| formula | symmetry | functional | remark | result |
|---|---|---|---|---|
| MgZn2S3 | Cmc21 | DFT (r2SCAN) | signs depend on the cell's orientation | electrons' part of the Pockels coefficient (r33) 1.04 pm/V; electrons' part of the Pockels coefficient (r42) -0.47 pm/V; electrons' part of the Pockels coefficient (r23) -0.48 pm/V; electrons' part of the Pockels coefficient (r51) -0.43 pm/V; electrons' part of the Pockels coefficient (r13) -0.44 pm/V |
| Ca2Al2SiO7 (dicalcium aluminosilicate) | P21 | DFT (r2SCAN) | signs depend on the cell's orientation | electrons' part of the Pockels coefficient (r43) 0.08 pm/V; electrons' part of the Pockels coefficient (r52) -0.10 pm/V; electrons' part of the Pockels coefficient (r12) -0.07 pm/V; electrons' part of the Pockels coefficient (r32) 0.08 pm/V; electrons' part of the Pockels coefficient (r63) -0.10 pm/V; electrons' part of the Pockels coefficient (r41) -0.10 pm/V |